Computed values

Mg₂Si (magnesium silicide) (Fm3̄m, #225) by vdW-DF -> cell volume V (Z = 4) 266.0 Å³, volume per atom 22.17 Å³
AgAl6 (C2/m) by DFT (r2SCAN) -> cell volume V (Z = 2) 226.7 Å³, volume per atom 16.19 Å³
BaO (barium oxide) (P6₃/mmc, #194) by hybrid DFT (HSE06) -> cell volume V (4 atoms) 98.67 Å³
IrGe₂ (Pnnm, #58) by DFT-PBEsol -> cell volume V (Z = 2) 101.6 Å³
Cu₃In (Fm3̄m, #225) by PBEsol+SOC -> cell volume V (Z = 4) 217.9 Å³
CdZn₄Se₅ (I4̄m2, #119) by PET-MAD-S 1.6 (machine-learned potential) -> cell volume V 477.2 Å³, number of atoms in the cell 20
BiYO3 (Pna21) by DFT-PBEsol -> cell volume V (20 atoms) 301.4 Å³
Ta2O5 (Cmmm) by PET-OMat-S (machine-learned potential) -> cell volume V 197.9 Å³, number of formula units Z 2
PdAu4Ag4 (I4/mmm) by r2SCAN+D3(BJ) -> cell volume V 300.4 Å³, number of formula units Z 2, volume per atom 16.69 Å³
MnGaRuO₆ (P4₂nm, #102) by r2SCAN+U -> cell volume V (Z = 2) 179.5 Å³
PrPaC₂ (R3̄m, #166) by hybrid DFT (HSE06) -> cell volume V (hexagonal axes) 213.4 Å³, number of atoms in the cell 12
ScRe₂SiC (Cmcm, #63) by DFT (r2SCAN) -> cell volume V 297.0 Å³, number of atoms in the cell 20
MgZnCd2TeSe3 (Cm) by DFT (r2SCAN) -> cell volume V (16 atoms) 451.0 Å³
GeB2Se5 (C2221) by r2SCAN+rVV10 -> cell volume V 922.2 Å³, number of formula units Z 4
CaZrCo2 (P4/mmm) by DFT-PBEsol -> cell volume V (Z = 1) 67.29 Å³
B2CS (I-42d) by DFT-PBEsol -> cell volume V 139.2 Å³, number of atoms in the cell 16
Tl2CaO2 (R-3m) by rev-vdW-DF2 -> cell volume V (hexagonal axes, Z = 3) 290.7 Å³, volume per atom 19.38 Å³
Pb2SSe (R-3m) by PET-OMat-S (machine-learned potential) -> cell volume V (hexagonal axes) 342.2 Å³, number of formula units Z 3
MgCdZnTeSe₂ (C2, #5) by DFT-PBEsol -> cell volume V (Z = 4) 657.1 Å³
Cs₂CuScBr₆ (Fm3̄m, #225) by DFT (r2SCAN) -> cell volume V 1240 Å³, number of atoms in the cell 40, volume per atom 31.00 Å³
Mn₆PtAu₂ (I4/mmm, #139) by DFT (r2SCAN) -> cell volume V (18 atoms) 276.1 Å³
MgInGa₄S₈ (F4̄3m, #216) by DFT (r2SCAN) -> cell volume V (56 atoms) 1123 Å³
TaNb (Fd3̄m, #227) by hybrid DFT (HSE06) -> cell volume V 288.6 Å³, number of atoms in the cell 16
Sc₂AsS (I4₁/amd, #141) by DFT (r2SCAN) -> cell volume V (Z = 4) 306.2 Å³
Pb₃CdTe₄ (R3̄m, #166) by DFT-PBEsol -> cell volume V (hexagonal axes, 24 atoms) 760.3 Å³
Sc₂PdSi₂ (P4/mbm, #127) by DFT (r2SCAN) -> cell volume V 169.1 Å³, number of atoms in the cell 10
Cd₃S₂Se (Imm2, #44) by DFT (r2SCAN) -> cell volume V (Z = 2) 318.7 Å³
La5YSc4Al5SiO23N (C2) by hybrid DFT (HSE06) -> cell volume V (160 atoms) 2016 Å³
TaC (tantalum carbide) (P6₃/mmc, #194) by DFT (r2SCAN) -> cell volume V 88.64 Å³, number of formula units Z 4
TeOS (P2₁/m, #11) by MACE-MPA-0+D3(BJ) (machine-learned potential) (remark: doubtful: it relaxed to a cell whose proportions differ from the given one's by over 8%) -> cell volume V 120.4 Å³, number of formula units Z 2
InAlNSb (R3m, #160) by vdW-DF-cx -> cell volume V (hexagonal axes, Z = 3) 263.4 Å³, volume per atom 21.95 Å³
Nb₃WS₈ (C2/m, #12) by r2SCAN+D3(BJ) -> cell volume V (24 atoms) 451.1 Å³